Calculated properties

According to r2SCAN+rVV10, tetragonal intermetallic CaLaBi [I4/mmm] has an absorptive part of the interband relative permittivity at 3 eV of 15 and an absorptive part of the interband relative permittivity at 5 eV of 8.3.
At the DFT (r2SCAN) level, Sc4Ge3 [I-43d] shows an absorptive part of the interband relative permittivity at 0.5 eV of 20, an absorptive part of the interband relative permittivity at 0.75 eV of 23, an absorptive part of the interband relative permittivity at 1 eV of 36, an absorptive part of the interband relative permittivity at 1.25 eV of 35, an absorptive part of the interband relative permittivity at 1.5 eV of 23 and an absorptive part of the interband relative permittivity at 2 eV of 18.
According to DFT (r2SCAN), monoclinic yttrium copper selenide (Y6CuSe5) [C2/m] has an absorptive part of the interband relative permittivity at 3 eV of 3.6 and an absorptive part of the interband relative permittivity at 5 eV of 6.4.
According to DFT (r2SCAN), tetragonal intermetallic Hf2Ir [I4/mcm] has an absorptive part of the interband relative permittivity at 0.5 eV of 47, an absorptive part of the interband relative permittivity at 0.75 eV of 61, an absorptive part of the interband relative permittivity at 1 eV of 47, an absorptive part of the interband relative permittivity at 1.25 eV of 36, an absorptive part of the interband relative permittivity at 1.5 eV of 23 and an absorptive part of the interband relative permittivity at 2 eV of 16.
According to DFT (r2SCAN), tetragonal intermetallic CaLa2Zn [P4/mmm] has an absorptive part of the interband relative permittivity at 3 eV of 6.4 and an absorptive part of the interband relative permittivity at 5 eV of 5.0.
According to DFT (r2SCAN), orthorhombic intermetallic Mg3Pd2Zn9 [Immm] has an absorptive part of the interband relative permittivity at 3 eV of 10 and an absorptive part of the interband relative permittivity at 5 eV of 3.6.
According to r2SCAN+rVV10, monoclinic La6SnSe3S2 [C2/m] has an absorptive part of the interband relative permittivity at 0.5 eV of 37, an absorptive part of the interband relative permittivity at 0.75 eV of 13, an absorptive part of the interband relative permittivity at 1 eV of 6.5, an absorptive part of the interband relative permittivity at 1.25 eV of 5.3, an absorptive part of the interband relative permittivity at 1.5 eV of 6.0 and an absorptive part of the interband relative permittivity at 2 eV of 5.7.
At the DFT (r2SCAN) level, tetragonal intermetallic La2Ni3IrGa4 [P-4m2] shows an absorptive part of the interband relative permittivity at 0.5 eV of 79, an absorptive part of the interband relative permittivity at 0.75 eV of 58, an absorptive part of the interband relative permittivity at 1 eV of 42, an absorptive part of the interband relative permittivity at 1.25 eV of 24, an absorptive part of the interband relative permittivity at 1.5 eV of 18 and an absorptive part of the interband relative permittivity at 2 eV of 21.
At the r2SCAN+rVV10 level, tetragonal intermetallic BaAu4Bi4 [P42/nmc] shows an absorptive part of the interband relative permittivity at 3 eV of 15 and an absorptive part of the interband relative permittivity at 5 eV of 5.1.
According to DFT (r2SCAN), ScInSn [Cmcm] has an absorptive part of the interband relative permittivity at 0.5 eV of 66, an absorptive part of the interband relative permittivity at 0.75 eV of 44, an absorptive part of the interband relative permittivity at 1 eV of 37, an absorptive part of the interband relative permittivity at 1.25 eV of 31, an absorptive part of the interband relative permittivity at 1.5 eV of 29 and an absorptive part of the interband relative permittivity at 2 eV of 24.
At the DFT (r2SCAN) level, orthorhombic hafnium cobalt arsenide (Hf7Co2As2) [Imm2] shows an absorptive part of the interband relative permittivity at 3 eV of 15 and an absorptive part of the interband relative permittivity at 5 eV of 9.7.
According to DFT (r2SCAN), orthorhombic tricopper silicide [Imm2] has an absorptive part of the interband relative permittivity at 3 eV of 13 and an absorptive part of the interband relative permittivity at 5 eV of 7.7.
According to DFT (r2SCAN), BaPt2Sb2 [C2/m] has an absorptive part of the interband relative permittivity at 0.5 eV of 48, an absorptive part of the interband relative permittivity at 0.75 eV of 30, an absorptive part of the interband relative permittivity at 1 eV of 27, an absorptive part of the interband relative permittivity at 1.25 eV of 25, an absorptive part of the interband relative permittivity at 1.5 eV of 17 and an absorptive part of the interband relative permittivity at 2 eV of 11.
At the DFT (r2SCAN) level, tetragonal intermetallic Y5Ru4Ga [P4/mmm] shows an absorptive part of the interband relative permittivity at 0.5 eV of 37, an absorptive part of the interband relative permittivity at 0.75 eV of 11, an absorptive part of the interband relative permittivity at 1 eV of 14, an absorptive part of the interband relative permittivity at 1.25 eV of 15, an absorptive part of the interband relative permittivity at 1.5 eV of 14 and an absorptive part of the interband relative permittivity at 2 eV of 12.
According to DFT (r2SCAN), orthorhombic intermetallic Mg2RhZn [Cmcm] has an absorptive part of the interband relative permittivity at 3 eV of 13 and an absorptive part of the interband relative permittivity at 5 eV of 4.6.